First-principles data

We ran DFT-r2SCAN on WRu3Ga2 (P-3m1) and found that its unit-cell volume (12 atoms) is 167.8 Å³ and its volume per atom is 13.98 Å³. When PdGaAl (I4mm) is calculated with DFT-PBEsol, the unit-cell volume is 89.10 Å³ and the number of formula units Z is 2. We ran DFT-r2SCAN on Pd5Tl3 (Pbcm) and found that its unit-cell volume is 595.2 Å³, its number of atoms in the cell is 32 and its volume per atom is 18.60 Å³. When LiBO2 (R32) is calculated with DFT-r2SCAN, the unit-cell volume (hexagonal axes, 36 atoms) is 305.3 Å³ and the volume per atom is 8.480 Å³.